{"formula": "Mg₂TeO₅", "sg": "Cmcm", "xc": "diffusion Monte Carlo on cohesion (with LDA's fixed nodes, against r2SCAN)", "change in cohesive energy on going from DFT to diffusion QMC [eV atom⁻¹]": -0.18}
{"formula": "Y2Si3O3N4", "sg": "P-421m", "xc": "diffusion Monte Carlo on cohesion (with LDA's fixed nodes, against r2SCAN)", "change in cohesive energy on going from DFT to diffusion QMC [eV atom⁻¹]": 0.08}